Within r2SCAN meta-GGA, HfSi2O6 [C222] (at 10 GPa) is found to have a first-shell O bond distance (max.) of 1.594 angstrom and a relative volume change of -9.316 %.
Within DFT (PBEsol), TeO2 [C2] (at 4.5 GPa) is found to have a first-shell O bond distance (max.) of 2.002 angstrom and a relative volume change of -9.582 %.